Compound, Space group, Functional, Electrical conductivity per relaxation time σ/τ of the undoped material at 300 K [×10¹⁸ per Ω m s], Electrical conductivity per relaxation time σ/τ of the undoped material at 600 K [×10¹⁸ per Ω m s], Electrical conductivity per relaxation time σ/τ of the undoped material at 900 K [×10¹⁸ per Ω m s]
SmMgTl, P-62m, hybrid DFT (HSE06), 39, 39, 41